Simulation summary

crystal, space group, theory, remark, result
triclinic Ag₂InSbO₆, P-1, r2SCAN+rVV10, -, conventional cell volume 1037 Å³; number of atoms in the cell 80
trigonal In₃AlNAs₃, P3m1, GFN1-xTB (tight binding), -, conventional cell volume 181.5 Å³; number of formula units Z 1
CsRb3Te2, P-4m2, HSEsol, -, conventional cell volume 311.3 Å³; number of formula units Z 1
rhombohedral CaHfNP, R3m, GGA-PBE, -, "conventional cell volume (hexagonal axes, 12 atoms) 200.8 Å³"
CaIrGaSi, R3m, optB88-vdW, -, conventional cell volume (hexagonal axes) 239.7 Å³; number of formula units Z 3
orthorhombic SrAu₂Al, Cmcm, PET-OMat-S (machine-learned potential), -, conventional cell volume 389.7 Å³; number of atoms in the cell 16
hexagonal CdS, -, r²SCAN, -, conventional cell volume 101.6 Å³; number of formula units Z 2; volume per atom 25.40 Å³
ZrNbSn, I4/mmm, r²SCAN, -, conventional cell volume 255.0 Å³; number of atoms in the cell 12
hexagonal Mo₄AlSiN₂, P-6m2, PET-MAD-S 1.6 (machine-learned potential), -, conventional cell volume (Z = 1) 98.93 Å³
orthorhombic KTlAl₂H₈, Cmmm, GGA-PBEsol, -, conventional cell volume (Z = 2) 269.5 Å³; volume per atom 11.23 Å³
CoPdO₂ delafossite, -, r²SCAN, -, conventional cell volume (hexagonal axes) 122.8 Å³; number of formula units Z 3; volume per atom 10.23 Å³
orthorhombic Mg₂GeSiN₄, Pmn2₁, r2SCANh, -, conventional cell volume 176.5 Å³; number of formula units Z 2; volume per atom 11.03 Å³
monoclinic RaN₂, C2/c, r²SCAN, -, conventional cell volume 242.0 Å³; number of formula units Z 4
monoclinic NaLiTi₂H₂F₁₂, C2/c, r²SCAN, -, conventional cell volume 897.8 Å³; number of formula units Z 4
wurtzite MgO, -, PET-OMat-S (machine-learned potential), -, conventional cell volume 48.82 Å³; number of formula units Z 2; volume per atom 12.21 Å³
rhombohedral Sr₂NH, R-3m, PET-OMAD-S (machine-learned potential), -, "conventional cell volume (hexagonal axes, 12 atoms) 229.5 Å³; volume per atom 19.13 Å³"
hexagonal TiIrGe, P6₃/mmc, GGA-PBEsol, -, conventional cell volume (Z = 2) 87.55 Å³; volume per atom 14.59 Å³
Ti4Cr, I4/m, r²SCAN, -, conventional cell volume (10 atoms) 159.9 Å³
Ba3O2Te, P-3m1, HSE, -, conventional cell volume 162.4 Å³; number of atoms in the cell 6; volume per atom 27.06 Å³
cubic TaNiCu₄, F-43m, MACE-MPA-0 (machine-learned potential), -, conventional cell volume 298.1 Å³; number of formula units Z 4
rhombohedral CuAlO₂, R-3m, r²SCAN, -, conventional cell volume (hexagonal axes) 110.7 Å³; number of formula units Z 3; volume per atom 9.227 Å³
ScCu3In2O6, C2/m, SevenNet-l3i5 (machine-learned potential), -, conventional cell volume 331.4 Å³; number of formula units Z 2; volume per atom 13.81 Å³
monoclinic GaAlO₃, -, SevenNet-l3i5 (machine-learned potential), -, conventional cell volume 208.0 Å³; number of formula units Z 4
B2 PdCu, Pm-3m, rSCAN, -, conventional cell volume 26.56 Å³; number of atoms in the cell 2; volume per atom 13.28 Å³
rhombohedral CdHg₂Zn₂S₅, R3m, r²SCAN, -, conventional cell volume (hexagonal axes) 695.2 Å³; number of formula units Z 3
cubic WAu, Pm-3m, r²SCAN, -, conventional cell volume 33.19 Å³; number of formula units Z 1
KHI2, I4/mcm, r²SCAN, -, conventional cell volume 558.4 Å³; number of formula units Z 4
Ag2SnBr4Cl2, I4/mmm, MACE-MPA-0 (machine-learned potential), doubtful: it relaxed to a cell whose proportions differ from the given one's by over 8%, conventional cell volume (18 atoms) 521.5 Å³
monoclinic NaCaZrNbO₆, P2₁, r²SCAN, -, conventional cell volume (20 atoms) 246.8 Å³; volume per atom 12.34 Å³
cubic NiAl, P2₁3, HSE, -, conventional cell volume 95.92 Å³; number of formula units Z 4
Sc6PdAl5, Cmmm, r²SCAN, -, conventional cell volume 459.1 Å³; number of formula units Z 2; volume per atom 19.13 Å³
NiFe, Pm-3m, GGA-PBEsol, -, conventional cell volume 22.09 Å³; number of atoms in the cell 2; volume per atom 11.04 Å³